Within GGA-PBEsol, MgMoN2 (P63/mmc) (+2% uniaxial strain along [0001]) (remark: without LO-TO splitting) is found to have a top zone-centre optical mode of 766 1/cm.